DFT results

Task: estimate the r²SCAN result for double perovskite IrLa2MgO6.
Answer: unit-cell volume 248.8 Å³, number of formula units Z 2 and volume per atom 12.44 Å³